ordered K0.25Na0.75F in Pm-3m / HSE06@PBE / theoretical band gap 7.79 eV
CoSbO3 in P4mm, +0.8% biaxial strain in the (001) plane / rev-vdW-DF2 / strain normal to the (001) plane -0.721 %
Mn3Co6Sn2As in Cmmm / DFT-r2SCAN / volume 12.7 Å³/atom
Sr6AgInN2 in P-6m2 / r²SCAN, from the Fermi surface / mean plasma frequency 0.92 eV
LaCo2B2 in I4/mmm, +3% uniaxial strain along [001], other dimensions held / DFT-r2SCAN / resistivity times mean free path, ρλ (along c) 12.77 10⁻¹⁶ Ω m² / energy relative to the unstrained cell 6.969 meV/atom / uniaxial stress, positive in tension 5.568 GPa
Sr2Ni(SeO3)3 in P-1 / r²SCAN+U / largest atomic moment 1.70 μB / magnetisation 0.00 T / lead of parallel spins over the best other order -1 meV per magnetic atom
HfNbB2 in R-3m, on the lattice of HfNbC2 / SevenNet-0 (machine-learned potential) / lowest optical phonon at the zone centre (negative if imaginary) 156.9 cm⁻¹
Ga2AlP3 in P3m1 / GW (G₀W₀@PBE) / theoretical band gap 2.11 eV
CoNiBe2 in Fm-3m / r²SCAN, harmonic / lowest optical phonon at Γ (negative if imaginary) by r2SCAN 299 cm⁻¹ / highest phonon at Γ without the LO shift by r2SCAN 531 cm⁻¹ / lowest phonon among the waves that double the cell (negative if imaginary) by r2SCAN 186 cm⁻¹ / most imaginary phonon (negative, or 0 if there is none) by r2SCAN 0 cm⁻¹ / top of the phonon spectrum by r2SCAN 543 cm⁻¹ / mean phonon frequency by r2SCAN 371 cm⁻¹
TlFe(PO4)2 in C2/m / r²SCAN+U / net magnetic moment 0.00 μB/atom
TaAg3 in Pm-3m / EAM (force field) (remark: without LO-TO splitting) / highest zone-center phonon frequency 183 cm-1
Ge2Te3I4 in R-3m / r²SCAN+D4 / mean electron effective mass 0.24 m_e